Simulation summary

- ScI3Cl2 (space group C2/m): r²SCAN, of the electrons alone, at long wavelengths birefringence magnitude 0.185, refraction index 1.916
- Rb2TiAs2 (space group Ibam): r²SCAN, of the electrons alone, at long wavelengths birefringence magnitude 1.726, refraction index 2.803
- Ba3Br5F (space group Amm2): r²SCAN, of the electrons alone, at long wavelengths birefringence magnitude 0.036, refraction index 1.854
- yttrium oxycyanamide (space group P-3m1): r²SCAN, of the electrons alone birefringence magnitude 0.282, refraction index 1.951
- Ca3AsN (space group P63/mmc): r²SCAN, of the electrons alone birefringence magnitude 0.327, refraction index 2.851
- Te3O7 (space group P-1): r²SCAN, of the electrons alone birefringence magnitude 0.489, refraction index 2.194
- K2CuBAs2 (space group C2/m): r²SCAN, of the electrons alone, at long wavelengths birefringence magnitude 1.606, refraction index 2.639
- NaAlSiO4 (space group P1): r²SCAN, of the electrons alone, at long wavelengths birefringence magnitude 0.024, refraction index 1.500; vs measured: NaAlSiO4 (nepheline, P63): size of the birefringence = 0.005 (single crystal, at 589 nm), refractive index = 1.537 (at 589 nm)
- chlorosodalite (Na4Al3Si3O12Cl): r²SCAN, of the electrons alone, at long wavelengths birefringence magnitude 0.000, refraction index 1.488; vs measured: refractive index = 1.485 (sodalite, at 589 nm)
- Li3Ca2MgAs3 (space group R3m): r²SCAN, of the electrons alone, at long wavelengths birefringence magnitude 0.143, refraction index 2.763
- DySCl (space group Pmmn): r²SCAN, of the electrons alone, at long wavelengths birefringence magnitude 0.338, refraction index 2.047
- cesium lithium molybdate (space group I-4): r²SCAN, of the electrons alone, at long wavelengths birefringence magnitude 0.005, refraction index 1.606
- RbPd2Se3 (space group P-3m1): r²SCAN, of the electrons alone, at long wavelengths birefringence magnitude 1.507, refraction index 3.210
- InSiTe3 (space group P-31m): r²SCAN, of the electrons alone, at long wavelengths birefringence magnitude 0.605, refraction index 3.320
- Cs2SrCl4 (space group Pbam): r²SCAN, of the electrons alone birefringence magnitude 0.014, refraction index 1.563
- hafnium carbodiimide (space group Pn-3m): r²SCAN, of the electrons alone, at long wavelengths birefringence magnitude 0.000, refraction index 1.682
- CsHfIO6 (space group P312): r²SCAN, of the electrons alone, at long wavelengths birefringence magnitude 0.224, refraction index 1.721
- chromium carbodiimide (space group R-3c): PBEsol+U, of the electrons alone, at long wavelengths birefringence magnitude 1.391, refraction index 2.703
- LaO(ClO2) (space group Pcca): r²SCAN, of the electrons alone, at long wavelengths birefringence magnitude 0.102, refraction index 1.894
- beta-lithium sulfate (space group P21/c): r²SCAN, of the electrons alone, at long wavelengths birefringence magnitude 0.008, refraction index 1.488; vs measured: size of the birefringence = 0.01 (at 589 nm), refractive index = 1.465 (monoclinic, at 589 nm, 298 K)
- CdAuSeCl (space group C2/m): r²SCAN, of the electrons alone, at long wavelengths birefringence magnitude 0.182, refraction index 2.484
- MoO2Cl2·H2O (space group Pmn21): r²SCAN, of the electrons alone, at long wavelengths birefringence magnitude 0.293, refraction index 1.889
- BaLa2Se4 (space group I-42d): r²SCAN, of the electrons alone, at long wavelengths birefringence magnitude 0.040, refraction index 2.730
- scheelite-type yttrium orthovanadate: r²SCAN, of the electrons alone, at long wavelengths birefringence magnitude 0.092, refraction index 2.149; vs measured: YVO4 (I41/amd): size of the birefringence = 0.2268 (single crystal, at 589 nm, positive uniaxial); YVO4 (zircon type, I41/amd): refractive index = 1.98 (at 589 nm, synthetic)
- CsI2O5F (space group Cm): r²SCAN, of the electrons alone, at long wavelengths birefringence magnitude 0.289, refraction index 1.772
- HgSn2Br6 (space group C2/m): r²SCAN, of the electrons alone birefringence magnitude 0.247, refraction index 2.400
- defect chalcopyrite zinc gallium selenide: r²SCAN, of the electrons alone, at long wavelengths birefringence magnitude 0.028, refraction index 2.613
- 3R-copper scandium oxide: HSE06, of the electrons alone, at long wavelengths birefringence magnitude 0.176, refraction index 2.154
- HgZn2S3 (space group Imm2): r²SCAN, of the electrons alone, at long wavelengths birefringence magnitude 0.032, refraction index 2.525
- KGe5As5P2 (space group Pmc21): r²SCAN, of the electrons alone, at long wavelengths birefringence magnitude 1.079, refraction index 2.781
- potassium pentafluoroantimonate(III) (space group Cmcm): r²SCAN, of the electrons alone, at long wavelengths birefringence magnitude 0.065, refraction index 1.530
- Li2HfO3 (space group C2/c): HSE06, of the electrons alone, at long wavelengths birefringence magnitude 0.111, refraction index 1.882